Within r²SCAN, Tb3WO6(BO3) (P63) (at 300 K) is found to have a median mean free path Λ of thermal energy carriers of 27 nm, a κ-weighted median phonon speed of 2.7 km s⁻¹ and a median relaxation time of heat-carrying phonons of 8.8 ps.
Within r²SCAN, AcBeUN3 (P21/m) is found to have a Fermi-level DOS including spin-orbit effects of 0.16 per eV per atom.
Within HSE06, Mg on Al's site next to Mg on Al's site in wurtzite AlN (P63mc) is found to have a (0/1+) thermodynamic transition level above the valence band edge of 0.05 eV, a (0/1+) thermodynamic transition level below the conduction band edge of 5.55 eV, a (1−/0) thermodynamic transition level above the valence band edge of 0.52 eV, a (1−/0) thermodynamic transition level below the conduction band edge of 5.08 eV, a (2−/1−) thermodynamic transition level above the valence band edge of 1.59 eV and a (2−/1−) thermodynamic transition level below the conduction band edge of 4.01 eV.
SrCu3O4 (Cmmm) (at 600 K) was studied in r²SCAN, where its median mean free path Λ of thermal energy carriers equals 5.5 nm, its κ-weighted median phonon speed equals 3.1 km s⁻¹ and its median relaxation time of heat-carrying phonons equals 2.1 ps.
Within r²SCAN+rVV10, La4CTe2S (P2/m) is found to have an ε″ (interband, 0.5 eV) of 21, an ε″ (interband, 0.75 eV) of 14, an ε″ (interband, 1 eV) of 11, an ε″ (interband, 1.25 eV) of 8.6, an ε″ (interband, 1.5 eV) of 7.0 and an ε″ (interband, 2 eV) of 3.7.
Cs3IrCl7 (P4/mbm) was studied in r²SCAN+rVV10, where its energy above hull (E_hull) equals 32 meV/atom, its cohesive energy (E_coh) equals 3.40 eV atom⁻¹, its D_calc equals 4.05 g cm⁻³ and its E_form (SOC) equals -1.680 eV atom⁻¹.
KFeMo2O8 (No. 15) was studied in r²SCAN+U, where its stiffness matrix element C44 equals 15.4 GPa, its stiffness matrix element C55 equals 18.4 GPa, its stiffness matrix element C66 equals 26.5 GPa, its stiffness matrix element C15 equals -0.8 GPa, its stiffness matrix element C25 equals -7.4 GPa and its stiffness matrix element C35 equals 1.5 GPa.
Within r²SCAN+U, K2MgCoF6 (P4/mmm) is found to have an in-plane (ab) hole effective mass of 13 m0.
Within GGA-PBEsol, CdCN2 (No. 166) (applied [0001]–[11-20] shear of +3%) is found to have an energy difference ΔE with respect to the unstrained lattice of 0.435 meV/atom and a shear stress component of 0.360 GPa.
Within optB88-vdW, a neutral cadmium self-interstitial in ordered CdS0.5Se0.5 (No. 141) (32-site supercell, all Δμ = 0 relative to the elemental phases) (remark: doubtful: it includes the strain energy of another functional's geometry) is found to have an energy of formation of 1.79 eV.
CuInZrS3 (No. 63) was studied in r²SCAN, where its K_0 equals 42 GPa.
CsZnMnCl5 (No. 15) was studied in r²SCAN+U+rVV10, where its electron effective mass equals 0.54 m0.
Within r²SCAN + spin-orbit coupling, Ba3BiN (P63/mmc) is found to have a SOC-induced valence-band spin splitting of 0.00 meV, a coefficient α of the SOC-induced valence-band spin splitting of 0.00 eV Å, a CB spin splitting of 0.00 meV and a coefficient α of the linear-in-k spin splitting in the conduction band of 0.00 eV Å.
Potassium replacing barium in BaCa5Te6 (No. 12) (under the most favorable growth conditions for the defect) was studied in r²SCAN+rVV10 with HSE06 band edges, where its formation energy with the Fermi level at midgap equals -0.37 eV.
Within r²SCAN, EuNpO3 (Pnma) is found to have a modulus of the Eu atomic spin moment with SO coupling of 6.58 Bohr magnetons, a modulus of the Np atomic spin moment with SO coupling of 2.59 Bohr magnetons and a total spin moment M_spin with spin–orbit coupling (SOC) of 9.84 μB per formula unit.
Iron replacing cobalt (next to 6 Co and 8 Mn) in Mn4Co5Ga (No. 123) (site fraction 1/20) was studied in r²SCAN+rVV10, where its density of states N(E) averaged over approximately E_F ± 0.4 eV equals 0.784 states/eV per atom, its electron spin polarization in an energy window around E_F equals 36.12 %, its cell spin magnetic moment equals 71.02 Bohr magnetons and its highest spin moment of any atom equals 3.155 Bohr magnetons.